Calculated properties

Ni$_{3}$PtCo$_{2}$ (R-3m)
functional: PET-OMat-S (machine-learned potential)
formation energy from the elements: -0.04 eV per atom

Al$_{2}$BeSiAs$_{4}$ (I-42m)
functional: DFT (PBEsol)
min. optical phonon freq. at Γ (imag. as negative): 101.8 cm⁻¹

Zn$_{2}$AuSr$_{5}$ (I4/mcm)
functional: DFT (r2SCAN)
reflectivity at 450 nm: 63 %
reflectivity at 550 nm: 66 %
reflectivity at 633 nm: 65 %
reflectivity at 650 nm: 65 %

MgGeTeO$_{6}$ (P-31c), missing O atom
functional: DD-RSH-CAM
remark: further charges may be stable
(2+/+) defect level above the top of the valence band: 3.22 eV
(2+/+) defect level below the bottom of the conduction band: 3.37 eV
(+/0) defect level above the top of the valence band: 3.56 eV
(+/0) defect level below the bottom of the conduction band: 3.02 eV

Sn$_{2}$Na$_{4}$Si$_{3}$O$_{12}$ (R-3c)
functional: r2SCAN shifted to the HSE06 gap
long-wavelength limit of the optical refractive index n$_{∞}$: 1.62
high-frequency relative permittivity: 2.64
refractive index at 589 nm: 1.64
optical anisotropy Δn in the long-wavelength limit: 0.014
birefringence (λ = 589 nm): 0.015
reciprocal dispersive power: 60

P6/mmm YSi2(11-20) on P-3m1 TiS2(0001)
functional: r2SCAN+rVV10
remark: this method failed a lab check: work of separation
work of separation per unit area: 0.96 J/m2

Rb₇LiO₄ (No. 215)
functional: DFT-LDA
remark: doubtful: it includes the strain energy of another functional's geometry
excess enthalpy over a mechanical mixture of Fm-3m Li$_{2}$O and Fm-3m Rb$_{2}$O: 140.8 meV/atom

CdHg$_{2}$MgTe$_{4}$ (I-42m)
functional: hybrid DFT (HSE06)
calculated minimum direct energy gap: 1.11 eV

NpLiCsBr$_{5}$ (P-1)
functional: hybrid DFT (HSE06)
calculated minimum direct energy gap: 3.55 eV

AgIn$_{x}$Al$_{1-x}$Te$_{2}$ (x = 0.5) (I-42d), random solid solution
functional: hybrid DFT (HSE06)
calculated fundamental gap including spin–orbit effects: 1.30 eV
calculated band-gap bowing: 0.34 eV

a-(ZrO$_{2}$)$_{0.675}$(Al$_{2}$O$_{3}$)$_{0.199}$(Y$_{2}$O$_{3}$)$_{0.126}$
functional: r2SCAN+rVV10
remark: a learned potential made the glass
electronic dielectric constant ε$_{el}$: 4.03
ε$_{s}$: 17.4

P4/mmm TiAlN2(001) [rock salt (100)] on Fm-3m Mg2Si(111)
functional: r2SCAN+rVV10
remark: this method failed a lab check: work of separation
work of separation per unit area: 0.944 J/m2